First-principles data

intermetallic YCuZn4 in Pmma was studied in r²SCAN, where its V_zz(Y) equals 3.70 ×10²¹ V/m², its η_Q(Y) equals 0.24, its V_zz(Cu) equals 1.70 ×10²¹ V/m², its η_Q(Cu) equals 0.08, its magnitude of e²qQ/h at the Cu site equals 9.02 MHz and its highest pure quadrupole resonance frequency of copper equals 4.52 MHz.

Within r²SCAN, intermetallic Sc3Zn7Ga2 in R-3m is found to have a V_zz(Ga) of -3.83 ×10²¹ V/m², a η_Q(Ga) of 0.03, a magnitude of e²qQ/h at the Ga site of 15.8 MHz and a highest pure quadrupole resonance frequency of gallium of 7.91 MHz.

AlC2PZr4 in P-6m2 was studied in r²SCAN, where its V_zz(P) equals -0.76 ×10²¹ V/m² and its η_Q(P) equals 0.00.

the lanthanum iridium gallium antimonide La2Ir4Ga3Sb in P-4m2 was studied in r²SCAN, where its V_zz(La) equals 3.15 ×10²¹ V/m², its η_Q(La) equals 0.25, its magnitude of e²qQ/h at the La site equals 15.7 MHz, its highest pure quadrupole resonance frequency of lanthanum equals 3.34 MHz, its V_zz(Sb) equals -5.65 ×10²¹ V/m² and its η_Q(Sb) equals 0.00.

the thallium gallium iodide Tl4GaI5 in I4 was studied in r2SCAN+rVV10, where its V_zz(Tl) equals 1.34 ×10²¹ V/m², its η_Q(Tl) equals 0.45, its V_zz(Ga) equals 1.35 ×10²¹ V/m², its η_Q(Ga) equals 0.00, its magnitude of e²qQ/h at the Ga site equals 5.59 MHz and its highest pure quadrupole resonance frequency of gallium equals 2.80 MHz.

GeNi2PY in I4mm was studied in r²SCAN, where its V_zz(Ge) equals 8.36 ×10²¹ V/m², its η_Q(Ge) equals 0.00, its magnitude of e²qQ/h at the Ge site equals 39.6 MHz, its highest pure quadrupole resonance frequency of germanium equals 6.61 MHz, its V_zz(P) equals 4.31 ×10²¹ V/m² and its η_Q(P) equals 0.00.

La3Al9Ge2 in Immm was studied in r²SCAN, where its V_zz(Ge) equals 7.12 ×10²¹ V/m², its η_Q(Ge) equals 0.82, its magnitude of e²qQ/h at the Ge site equals 33.8 MHz and its highest pure quadrupole resonance frequency of germanium equals 5.30 MHz.

Within r²SCAN, intermetallic LaMg4Zn in P-62m is found to have a V_zz(La) of -7.25 ×10²¹ V/m², a η_Q(La) of 0.47, a magnitude of e²qQ/h at the La site of 36.1 MHz and a highest pure quadrupole resonance frequency of lanthanum of 7.56 MHz.

A-site-ordered perovskite AgCu3O12V4 was studied in r²SCAN, where its V_zz(Ag) equals 0.00 ×10²¹ V/m², its V_zz(Cu) equals -6.35 ×10²¹ V/m², its η_Q(Cu) equals 0.14, its magnitude of e²qQ/h at the Cu site equals 33.8 MHz, its highest pure quadrupole resonance frequency of copper equals 16.9 MHz and its V_zz(V) equals 2.01 ×10²¹ V/m².

intermetallic La2Ga4Al3 in Cmce was studied in r²SCAN, where its V_zz(La) equals 3.66 ×10²¹ V/m², its η_Q(La) equals 0.13, its magnitude of e²qQ/h at the La site equals 18.2 MHz and its highest pure quadrupole resonance frequency of lanthanum equals 3.90 MHz.

the cesium potassium lead fluoride CsKPbF6 in P312 was studied in r²SCAN, where its V_zz(Cs) equals -0.147 ×10²¹ V/m², its η_Q(Cs) equals 0.00, its magnitude of e²qQ/h at the Cs site equals 0.012 MHz, its highest pure quadrupole resonance frequency of cesium equals 0.003 MHz, its V_zz(K) equals 2.10 ×10²¹ V/m² and its η_Q(K) equals 0.00.

Within r²SCAN, Cl2Cs2F4Rh in I4/mmm is found to have a V_zz(Cs) of 8.32 ×10²¹ V/m², a η_Q(Cs) of 0.00, a magnitude of e²qQ/h at the Cs site of 0.690 MHz, a highest pure quadrupole resonance frequency of cesium of 0.148 MHz, a V_zz(Rh) of -25.6 ×10²¹ V/m² and a η_Q(Rh) of 0.00.